Calculated properties

Q: What does r2SCAN+U give for KBiFe2O5 (space group P3) (remark: the magnetic order is undecided)?
A: The magnetic moment is 0.00 μB per formula unit.

Task: estimate the PBE result for L10 NiPd (space group P4/mmm).
Answer: magnetic moment 1.08 μB per formula unit

Q: What does r2SCAN give for NaZnSb (space group P4/nmm)?
A: The magnetic moment is 0.00 μB per formula unit.

Task: estimate the r2SCAN+rVV10 result for Hg5O2F5 (space group C2/m).
Answer: magnetic moment 0.00 μB per formula unit